r2SCAN run on BaSrV4N8 in P-31m, at 600 K finished: phonon frequency below which 50% of the heat is carried = 62 cm⁻¹, phonon frequency below which 90% of the heat is carried = 360 cm⁻¹
r2SCAN run on BaAg2Hg2O4 in P4/nbm, calculated at 300 K finished: phonon frequency below which 50% of the heat is carried = 31 cm⁻¹, phonon frequency below which 90% of the heat is carried = 122 cm⁻¹
r2SCAN run on CuZn2GaS4 in I-42m, calculated at 600 K finished: phonon frequency below which 50% of the heat is carried = 43 cm⁻¹, phonon frequency below which 90% of the heat is carried = 78 cm⁻¹
r2SCAN run on Ca5MnS6 in C2/m, calculated at 300 K finished: phonon frequency below which 50% of the heat is carried = 66 cm⁻¹, phonon frequency below which 90% of the heat is carried = 251 cm⁻¹
r2SCAN+rVV10 run on thulium oxyiodide in P4/nmm, calculated at 300 K finished: phonon frequency below which 50% of the heat is carried = 61 cm⁻¹, phonon frequency below which 90% of the heat is carried = 413 cm⁻¹
r2SCAN run on Zn3WN4 in I-42m, at 600 K finished: phonon frequency below which 50% of the heat is carried = 69 cm⁻¹, phonon frequency below which 90% of the heat is carried = 150 cm⁻¹
r2SCAN run on Ga3AlN4 in P-43m, calculated at 600 K finished: phonon frequency below which 50% of the heat is carried = 118 cm⁻¹, phonon frequency below which 90% of the heat is carried = 185 cm⁻¹
r2SCAN run on HoPS in Pnma, calculated at 600 K finished: phonon frequency below which 50% of the heat is carried = 70 cm⁻¹, phonon frequency below which 90% of the heat is carried = 161 cm⁻¹
r2SCAN run on Zn3CrN4 in Pmn21, calculated at 600 K finished: phonon frequency below which 50% of the heat is carried = 59 cm⁻¹, phonon frequency below which 90% of the heat is carried = 108 cm⁻¹
r2SCAN+rVV10 run on In7AlSb8 in F-43m, calculated at 300 K finished: phonon frequency below which 50% of the heat is carried = 26 cm⁻¹, phonon frequency below which 90% of the heat is carried = 57 cm⁻¹
r2SCAN run on lithium scandate in I41/amd, calculated at 300 K finished: phonon frequency below which 50% of the heat is carried = 88 cm⁻¹, phonon frequency below which 90% of the heat is carried = 375 cm⁻¹
r2SCAN run on MgGaON in Pca21, calculated at 300 K finished: phonon frequency below which 50% of the heat is carried = 91 cm⁻¹, phonon frequency below which 90% of the heat is carried = 224 cm⁻¹
r2SCAN run on Ca2MgN2 in P21/c, calculated at 600 K finished: phonon frequency below which 50% of the heat is carried = 70 cm⁻¹, phonon frequency below which 90% of the heat is carried = 196 cm⁻¹
r2SCAN run on BiGeSbO6 in P312, calculated at 300 K finished: phonon frequency below which 50% of the heat is carried = 70 cm⁻¹, phonon frequency below which 90% of the heat is carried = 311 cm⁻¹
r2SCAN run on scandium vanadate in P2/c, calculated at 300 K finished: phonon frequency below which 50% of the heat is carried = 133 cm⁻¹, phonon frequency below which 90% of the heat is carried = 483 cm⁻¹
r2SCAN+U run on CaMnRuO6 in P312, calculated at 300 K finished: phonon frequency below which 50% of the heat is carried = 74 cm⁻¹, phonon frequency below which 90% of the heat is carried = 178 cm⁻¹
r2SCAN run on HfH2Te in R3m, calculated at 300 K finished: phonon frequency below which 50% of the heat is carried = 67 cm⁻¹, phonon frequency below which 90% of the heat is carried = 123 cm⁻¹
r2SCAN run on La2GaN3 in C2/c, calculated at 300 K finished: phonon frequency below which 50% of the heat is carried = 49 cm⁻¹, phonon frequency below which 90% of the heat is carried = 191 cm⁻¹
r2SCAN run on TiSnO4 in I-4m2, calculated at 300 K finished: phonon frequency below which 50% of the heat is carried = 88 cm⁻¹, phonon frequency below which 90% of the heat is carried = 252 cm⁻¹
r2SCAN run on LaC2IO6 in C2/c, calculated at 300 K finished: phonon frequency below which 50% of the heat is carried = 49 cm⁻¹, phonon frequency below which 90% of the heat is carried = 117 cm⁻¹
r2SCAN+rVV10 run on Hg3BeTe4 in P-43m, at 300 K finished: phonon frequency below which 50% of the heat is carried = 21 cm⁻¹, phonon frequency below which 90% of the heat is carried = 59 cm⁻¹
r2SCAN run on AgAlCr4S8 in F-43m, calculated at 300 K finished: phonon frequency below which 50% of the heat is carried = 40 cm⁻¹, phonon frequency below which 90% of the heat is carried = 168 cm⁻¹
r2SCAN run on Ca7Mg2N6 in C2/m, calculated at 300 K finished: phonon frequency below which 50% of the heat is carried = 85 cm⁻¹, phonon frequency below which 90% of the heat is carried = 287 cm⁻¹
r2SCAN+U run on PrCrTeO6 in P-31c, calculated at 300 K finished: phonon frequency below which 50% of the heat is carried = 73 cm⁻¹, phonon frequency below which 90% of the heat is carried = 293 cm⁻¹